First-principles data

crystal & space group & system & theory & remark & result & expt. \\
\hline
Fe3 Mn1 Ni5 Pd1 & Pmm2 & - & DFT-r2SCAN & doubtful: it relaxed to a cell whose proportions differ from the given one's by over 8% & net magnetization 1.7 μ_B/atom & - \\
Na2ZnGe2Se6 & I4/mcm & at 300 K & r2SCAN+rVV10 & - & upper cut-off frequency enclosing 50% of the integrated spectral thermal conductivity κ(ω) for 100 nm grains 37 cm^-1; upper cut-off frequency enclosing 90% of the integrated spectral thermal conductivity κ(ω) for 100 nm grains 117 cm^-1 & - \\
Al8 Ir1 Rh5 & P2/m & ε$_{biax}$ = -1.5% in the (001) plane & DFT-r2SCAN & - & length of lattice vector a 7.042 angstrom; cell length b 4.129 angstrom; unit-cell parameter c 7.325 angstrom; mass density 7.610 g cm⁻³; average nearest-neighbor distance 2.486 angstrom; minimum first-shell distance around Al 2.464 angstrom & - \\
Mg2GeZnO4 & Pmm2 & - & DFT-r2SCAN & - & calculated energy band gap 1.8 eV & - \\
SiCl3 & R-3 & at 8 GPa & r2SCAN+D3(BJ) & - & atomic volume 21 A^3/atom & - \\
Ca3 F2 Sn1 & Cmcm & positive charge carriers (holes) & HSE06 with spin–orbit coupling & - & maximum S²σ/τ at 300 K 8.7 ×10¹⁰ W/(m K² s); maximum S²σ/τ at 600 K 15 ×10¹⁰ W/(m K² s); maximum S²σ/τ at 900 K 23 ×10¹⁰ W/(m K² s) & - \\
InAlSb2 & R3m & Mg on Al's site, in the growth that favours it most & r2SCAN+rVV10 with HSE06 band edges & - & formation energy in the 0 charge state with the Fermi level at the valence band maximum 0.52 eV; formation energy in the -1 charge state with the Fermi level at the valence band maximum 0.54 eV & - \\
In0.625Ga0.375As0.25P0.75–Al0.5In0.5As heterointerface, (110) orientation, at the in-plane lattice constant of Al0.5In0.5As & - & - & HSE06 with spin–orbit coupling & - & CBO (Al0.5In0.5As relative to In0.625Ga0.375As0.25P0.75) 0.308 eV; VBO (In0.625Ga0.375As0.25P0.75 relative to Al0.5In0.5As) 0.026 eV; calculated bandgap of In$_{0.625}$Ga$_{0.375}$As$_{0.25}$P$_{0.75}$ 1.107 eV; calculated bandgap of Al0.5In0.5As 1.440 eV & - \\
CuAu2RuO4 & P2/m & - & Boltzmann equation in r2SCAN+U & - & wave-like tunneling fraction of the lattice thermal conductivity at 300 K from the Boltzmann transport equation with r2SCAN+U 3.00 %; mean relative phonon linewidth at 300 K (r2SCAN+U) 2.1 % & - \\
Au2 Y2 Zn1 & P4/mbm & - & DFT-r2SCAN & - & density of electronic states at ε$_{F}$ 0.80 per eV per atom & - \\
Al2 Mg1 P2 S1 & P6$_{3}$mc & - & DFT-HSE06 & - & calculated energy band gap 2.9 eV & - \\
LaZnAl3 & I-4m2 & - & DFT-r2SCAN & - & modulus of rigidity (G) 39.2 GPa; modulus of elasticity in tension 100 GPa; Poisson's ratio σ 0.27; mass density 4.59 g cm⁻³; bulk modulus B 73.5 GPa & - \\
GaTaO$_{4}$ (gallium tantalate) & Cmmm & - & DFT-r2SCAN & - & vibrational free energy at 50 K 70 meV/atom; vibrational free energy at 100 K 69 meV/atom; vibrational free energy at 200 K 61 meV/atom; vibrational free energy at 298 K 45 meV/atom; vibrational free energy at 600 K -37 meV/atom; vibrational free energy at 1000 K -201 meV/atom & - \\
Rb1 S4 Tl1 & P1 & - & DFT-HSE06 & - & calculated smallest direct band-gap energy E$_{g}$,dir 2.60 eV; calculated fundamental gap including spin–orbit effects 2.26 eV; calculated smallest same-k valence-to-conduction gap with SOC 2.50 eV & - \\
Ti2 Zn1 Zr3 & P4/mmm & - & r2SCAN+D3(BJ)-ATM & - & E$_{f}$ 0.0 eV per atom & - \\
HfO$_{2}$ (hafnia) & Pbcn & - & DFT-PBEsol & - & mean electronic dielectric constant ε$_{∞}$ 4.791; direction-averaged n(0) 2.189 & HfO2 (phase not stated): electronic permittivity = 4 (refractive index squared), refractive index = 1.95 (infrared) \\
D022 niobium trialuminide & - & - & r2SCAN with spin–orbit coupling & The undoped crystal's own electrons and holes change the coefficient by 10 μV/K or more up to 10²¹ per cm³ at 300 K, up to 10²¹ at 600 K and up to 10²¹ at 900 K, and the second set's often at heavier doping and lower temperature too. Those values hang on the overlap, and on giving electrons and holes the same relaxation time. HSE06 gives these bands no gap & σ/τ (undoped, 300 K) 47 ×10¹⁸ per Ω m s; σ/τ (undoped, 600 K) 51 ×10¹⁸ per Ω m s; σ/τ (undoped, 900 K) 56 ×10¹⁸ per Ω m s & - \\
Al2 Au4 Ba3 & C2/m & - & DFT-r2SCAN & - & volume-specific absorption cross-section σ$_{abs}$/V of a small sphere in H₂O (400–700 nm) 29 μm²/μm³; volume-specific absorption cross-section σ$_{abs}$/V of a small sphere in H₂O (700–1350 nm) 6.4 μm²/μm³ & - \\
Al1 Mn1 Ni2 & Fm-3m & - & DFT-r2SCAN & - & relative volume increase due to zero-point motion 0.54 % of volume; volume V at T = 300 K 12.11 A^3/atom; ρ(300 K) 6.83 g cm⁻³; bulk modulus K$_{0}$ in the static approximation 164 GPa; bulk modulus B at 0 K 160 GPa; bulk modulus B at 300 K 157 GPa & - \\
Ce3 Na4 S8 Y1 & R-3m & - & DFT-r2SCAN & - & E$_{f}$ -2.1 eV per atom & - \\
alpha-EuB$_{3}$O$_{6}$ & - & - & PBEsol+U & - & static ε$_{r}$ 10 & - \\
layered perovskite Li$_{2}$SrTa$_{2}$O$_{7}$ & Cmcm & - & DFT-r2SCAN & - & m$_{e}$* (DOS) 1.3 m0; N$_{c}$ at 300 K 3.8e+19 per cm³; energy separation to the next conduction band 0.08 eV; m$_{h}$ 3.5 m0; density of states effective mass of holes 4.0 m0; N$_{v}$ at 300 K 2e+20 per cm³ & - \\
Na4 O3 Sn1 & Cc & - & DFT-r2SCAN & - & CBM effective mass 1.40 m0 & - \\
InAl2N2P & P3m1 & - & WC & - & DOS within ~0.2 eV of E$_{F}$ 0.074 states/eV per atom & - \\